Computed values

At the rVV10 level, C7H10O5 (P21) shows a unit cell volume of 381.0 Å³, a number of atoms in the cell of 44 and a volume per atom of 8.660 Å³.

According to PBEsol+D3(BJ), Cs2Li2SnO4 (C2/m, No. 12) has a unit cell volume of 257.7 Å³, a number of formula units Z of 2 and a volume per atom of 14.32 Å³.

At the r2SCAN+U level, K3Cu2NiF9 (P-3m1) shows a conventional cell volume (15 atoms) of 193.2 Å³ and a volume per atom of 12.88 Å³.

At the PBEsol level, galena (PbS) (Fm-3m) shows a unit cell volume (Z = 4) of 205.7 Å³.

At the r2SCAN level, Cu2FeGaO4 (P2/m, No. 10) shows a unit cell volume of 88.96 Å³, a number of formula units Z of 1 and a volume per atom of 11.12 Å³.

According to SevenNet-l3i5 (machine-learned potential), Sc3Hf2NbN6 (C2/m, No. 12) has a volume of the conventional unit cell of 274.0 Å³, a number of atoms in the cell of 24 and a volume per atom of 11.42 Å³.

According to r2SCAN, Ba3PCl3 (Pm-3m, No. 221) has a unit cell volume of 261.3 Å³ and a number of atoms in the cell of 7.

According to r2SCAN, Pb2SSe (P4/mmm, No. 123) has a cell volume V of 112.4 Å³, a number of formula units Z of 1 and a volume per atom of 28.11 Å³.

At the r2SCAN level, YIn2N3 (C2/c, No. 15) shows a volume of the conventional unit cell of 320.6 Å³ and a number of formula units Z of 4.

According to PET-OMat-S (machine-learned potential), FeAs (P63/mmc, No. 194) has a volume of the conventional unit cell (4 atoms) of 56.83 Å³ and a volume per atom of 14.21 Å³.

According to r2SCAN+D3(BJ), LaFCl2 (P63/mmc, No. 194) has a conventional cell volume (Z = 2) of 190.9 Å³ and a volume per atom of 23.86 Å³.

At the r2SCAN+rVV10 level, C3H8Cl5N2NaO2Os (P-1, No. 2) shows a volume of the unit cell (Z = 2) of 579.0 Å³.